Task: estimate the r2SCAN+rVV10 result for K2ZnTe2 (Ibam) (at 300 K).
Answer: lattice thermal conductivity (a) 0.96 W/(m K), lattice thermal conductivity (b) 0.76 W/(m K) and lattice thermal conductivity (c) 1.6 W/(m K)

Task: estimate the r²SCAN result for triclinic Na4GeO4 (P-1, No. 2) (for T = 300 K).
Answer: lattice thermal conductivity (a) 3.4 W/(m K), lattice thermal conductivity (b) 3.5 W/(m K) and lattice thermal conductivity (c) 3.5 W/(m K)